Computed values

Compound, Space group, Functional, Distance to the convex hull [meV per atom], E_coh per atom [eV/atom], Electronic DOS g(EF) [per eV per atom], Unrenormalized Sommerfeld coefficient γ0 [mJ/(mol K²)], Density ρ [g cm⁻³], E_form (SOC) [eV/atom]
AuPdSi2Y, "I-4m2, #119", r²SCAN, 0.0, 5.00, 0.29, 3.40, 8.47, -0.819